* Cu1 S2 (space group Pnnm): r2SCAN permittivity at 633 nm (ε1) -1.3, permittivity at 633 nm (ε2) 1.7
* AuZnSn2 (space group R3m): r2SCAN permittivity at 633 nm (ε1) -20, permittivity at 633 nm (ε2) 28